Computed values

Crystal & Symmetry & Theory & Remark & Result \\
\hline
orthorhombic Cu$_2$ZnSiS$_4$ (CZSiS) & Pmn2$_1$, orthorhombic & r²SCAN+rVV10 & - & cell volume V (Z = 2) 283.2 Å³ \\
Si2GeN4 & Fd-3m & PET-OMAD-S (machine-learned potential) & - & cell volume V 491.7 Å³; number of atoms in the cell 56 \\
rhombohedral MgZn$_2$GaN$_3$ & R3m, rhombohedral & r²SCAN & - & volume of the conventional unit cell (hexagonal axes, 21 atoms) 246.3 Å³ \\
TaRuCN & P3m1 & GGA-PBEsol & - & unit cell volume 124.0 Å³; number of atoms in the cell 12 \\
monoclinic LaIn$_3$O$_6$ & P2$_1$/c, monoclinic & r²SCAN & - & cell volume (Z = 8) 1101 Å³ \\
trigonal TiCrN$_2$ & P3m1, trigonal & GGA-PBE & - & cell volume V 45.99 Å³; number of atoms in the cell 4 \\
tetragonal SrPdF$_4$ & I4/mcm, tetragonal & HSE & - & unit-cell volume (24 atoms) 367.7 Å³ \\
monoclinic C$_{20}$H$_{18}$ & C2, monoclinic & rVV10 & - & volume of the unit cell 661.0 Å³; number of atoms in the cell 76 \\
orthorhombic MgNiPdO$_4$ & Imma, orthorhombic & r²SCAN+U & - & cell volume (28 atoms) 304.9 Å³; volume per atom 10.89 Å³ \\
orthorhombic ordered Sn$_{0.5}$Ge$_{0.5}$S$_2$ & Cmmm, orthorhombic & r²SCAN & - & unit cell volume (12 atoms) 260.4 Å³; volume per atom 21.70 Å³ \\
tetragonal RuRh$_2$Co & P4/mmm, tetragonal & r²SCAN & doubtful & volume of the conventional unit cell (4 atoms) 52.54 Å³ \\
tetragonal InZr$_2$Ti & P4/mmm, tetragonal & WC & - & unit-cell volume (Z = 1) 82.43 Å³ \\
A15 Nb3Ga & Pm-3n & MACE-MPA-0 (machine-learned potential) & - & conventional cell volume (Z = 2) 138.3 Å³ \\
Y4SnSbSeS & P2/m & r²SCAN+SOC & - & unit cell volume (8 atoms) 211.2 Å³ \\
hexagonal RbCdBr$_3$ (rubidium cadmium tribromide) & P6$_3$mc, hexagonal & DFT-LDA & - & unit cell volume 309.4 Å³; number of atoms in the cell 10 \\
hawleyite (cadmium(II) sulfide) & - & GGA-PBE & - & unit cell volume 209.3 Å³; number of atoms in the cell 8 \\